Simulation summary

PBEsol+U predicts that MgCu2SiO3Se (space group Cm) (remark: doubtful) has a harmonic mean of the directional hole effective masses of 1.309 m₀.
r2SCAN with HSE06 band edges predicts that an Ag antisite on the Cd site (Ag(Cd)) in wurtz-stannite Ag2CdGeS4 (at the chemical potential limit most favorable to the defect) has an energy of formation for net charge 0 with the electron chemical potential at the VBM of 0.73 eV and an energy of formation for net charge -1 with the electron chemical potential at the VBM of 0.84 eV.
DFT (r2SCAN) predicts that CrB2 (space group #194) has a zz component of the Cr electric-field-gradient tensor in its principal axis system of -4.07 ×10²¹ V/m², an asymmetry parameter of the electric field gradient at Cr of 0.00, a magnitude of CQ(Cr) of 14.8 MHz and a highest zero-field quadrupole resonance frequency of the Cr nuclei of 7.38 MHz.
r2SCAN+rVV10 gives C15H14CuIN6O2 (space group #2) a m*_DOS (electrons) of 8.3 m₀, a 300 K effective density of conduction-band states NC of 6e+20 cm⁻³, an energy separation to the next conduction band of 0.00 eV, a hole DOS mass mdh of 16 m₀, an effective valence band density of states (300 K) of 1.6e+21 cm⁻³ and an energy offset between the first and second valence bands of 0.15 eV.
DFT (r2SCAN) gives Fe3Ni3Ir2 (space group #71) a Bader volume averaged over Fe sites of 10.5 Å3, a Bader volume averaged over Ni sites of 11.4 Å3 and a Bader volume averaged over Ir sites of 15.8 Å3.
DFT (r2SCAN) gives RuRh4Al5 (space group #123) an electronic DOS at the Fermi energy of 0.23 per eV per atom.
r2SCAN+rVV10 predicts that BaSr2Bi2 (space group #164) (temperature: 600 K) has a lattice contribution to the thermal conductivity parallel to a of 0.70 W/(m K), a b-direction phonon thermal conductivity kph of 0.70 W/(m K) and a phonon thermal conductivity parallel to c of 0.86 W/(m K).
DFT (r2SCAN) gives CaSi2 (space group P63mc) a real dielectric function ε1(633 nm) of 16 and an imaginary part of the dielectric function at 633 nm of 7.8.
DFT (r2SCAN) gives Ru2CuAl3 (space group #65) a formation energy from the elements of -0.67 eV atom⁻¹.
r2SCAN+rVV10 gives monoclinic InSe (temperature: 600 K) a median heat-carrier speed in the least thermally conductive direction of 1.0 km/s and a median τ of heat-carrying phonons along the direction of lowest κ of 9.6 ps.
DFT (r2SCAN) gives EuBO3 (space group #2) a μ_0M_s of 1.18 T.
MACE-MPA-0 (machine-learned potential) gives LuCuO2 (space group #166) (remark: without LO-TO splitting) a highest Γ-point phonon frequency of 624 cm^-1.